With vdW-DF-cx, we obtain for Sn2HgBi2 [#127] a unit cell volume of 300.4 Å³, a number of formula units Z of 2 and a volume per atom of 30.04 Å³.

With PET-OMAD-S+D3(BJ) (machine-learned potential), we obtain for Li8Ba2BiSb3 [#6] a unit cell volume (14 atoms) of 316.3 Å³.

With DFT (LDA), we obtain for AlBPN [#24] a unit cell volume of 175.1 Å³, a number of atoms in the cell of 16 and a volume per atom of 10.95 Å³.

Calculations on Rh4BeSi2 [#62] with DFT-r2SCAN yield a unit cell volume of 344.1 Å³ and a number of formula units Z of 4.

With DFT-r2SCAN, we obtain for Ca3AuN [Pm-3m] a unit cell volume (Z = 1) of 110.9 Å³.

Calculations on half-Heusler ZrCoSb [#216] with HSEsol yield a unit cell volume of 214.1 Å³ and a number of atoms in the cell of 12.

With DFT-PBEsol, we obtain for Mg2CdZn2S5 [#119] a unit cell volume of 431.1 Å³ and a number of formula units Z of 2.

With DFT-r2SCAN, we obtain for K2PdSe2 [#36] a unit cell volume of 558.7 Å³ and a number of formula units Z of 4.

With DFT-r2SCAN, we obtain for FeOF [Pmn21] a unit cell volume of 65.40 Å³ and a number of formula units Z of 2.

Calculations on La2NiIrO6 [#14] with r2SCAN+U yield a unit cell volume (20 atoms) of 248.8 Å³ and a volume per atom of 12.44 Å³.

Calculations on KSbS2 [#166] with r2SCAN+rVV10 yield a unit cell volume (hexagonal axes) of 307.8 Å³ and a number of formula units Z of 3.

With r2SCAN+rVV10, we obtain for Hf5AlTe2 [#140] a unit cell volume of 653.8 Å³, a number of atoms in the cell of 32 and a volume per atom of 20.43 Å³.

Calculations on cubic PbTiO3 [Pm-3m] with DFT-r2SCAN yield a unit cell volume (5 atoms) of 61.14 Å³ and a volume per atom of 12.23 Å³.

With r2SCAN+rVV10, we obtain for NiCu2GeP4 [#1] a unit cell volume of 1249 Å³ and a number of formula units Z of 10.

Calculations on InNb2MoO6 [#38] with DFT-r2SCAN yield a unit cell volume of 304.0 Å³, a number of atoms in the cell of 20 and a volume per atom of 15.20 Å³.

With HISS, we obtain for BaIr2As2 [#139] a unit cell volume of 210.6 Å³ and a number of atoms in the cell of 10.

With r2SCAN+rVV10, we obtain for PtGa2SiS6 [#2] a unit cell volume of 1691 Å³, a number of formula units Z of 8 and a volume per atom of 21.14 Å³.

With DFT-r2SCAN, we obtain for HfSnO4 [#14] a unit cell volume (Z = 2) of 147.6 Å³.

With DFT-r2SCAN, we obtain for GaAl4BAs6 [P3m1] a unit cell volume of 256.7 Å³, a number of formula units Z of 1 and a volume per atom of 21.39 Å³.

Calculations on Mg6Ga2N [#225] with DFT-HSE06 yield a unit cell volume (36 atoms) of 639.6 Å³.

With DFT-PBEsol, we obtain for In4AsSb3 [Pc] a unit cell volume (16 atoms) of 527.7 Å³ and a volume per atom of 32.98 Å³.

Calculations on Dy2FeGe3 [#194] with DFT-PBE yield a unit cell volume of 472.8 Å³ and a number of formula units Z of 4.

Calculations on Cr [Im-3m] with rVV10 yield a unit cell volume of 23.64 Å³ and a number of atoms in the cell of 2.

Calculations on KNa2Sc3Se6 [#8] with DFT-PBEsol yield a unit cell volume of 570.4 Å³ and a number of atoms in the cell of 24.